* Be3GaPBi2 (P-6m2): PET-MAD-S 1.6 (machine-learned potential) unit cell volume (7 atoms) 142.4 Å³, volume per atom 20.35 Å³
* TiGeTe (P4/nmm): r2SCAN unit cell volume (6 atoms) 130.4 Å³, volume per atom 21.74 Å³
* α-WP2: r2SCAN unit cell volume 176.3 Å³, number of formula units Z 4
* AgSe (I4/m): PET-OMAD-S (machine-learned potential) unit cell volume (Z = 8) 376.0 Å³, volume per atom 23.50 Å³
* ZnSb2O4 (P42/mbc): r²SCAN+rVV10 unit cell volume (Z = 4) 427.3 Å³
* Ba2In7Sn (P-4m2): optPBE-vdW unit cell volume 319.8 Å³, number of atoms in the cell 10
* Mg4MoSiO9 (P-4m2): PBE unit cell volume (15 atoms) 284.2 Å³
* hexagonal TiB2: vdW-DF3-opt2 unit cell volume (3 atoms) 25.38 Å³
* Ga6P5As (Pmm2): PBEsol unit cell volume 246.1 Å³, number of formula units Z 1, volume per atom 20.51 Å³
* Si4Sn3Ge (P1): r2SCAN unit cell volume (8 atoms) 202.9 Å³
* Ru2Rh3Pt2 (C2/m): r2SCAN unit cell volume (14 atoms) 197.1 Å³
* Sc6Cu5Ga (Cmmm): r2SCAN unit cell volume (24 atoms) 414.5 Å³